* YSc2GaN4 [Pmm2]: HSE06 lowest zone-centre optic mode frequency (negative when imaginary) 119.9 1/cm